DFT (r2SCAN) run on tetragonal ordered Mg0.25Cd0.75S (No. 121), (1 1 0) surface finished: surface energy per unit area = 0.5 J/m²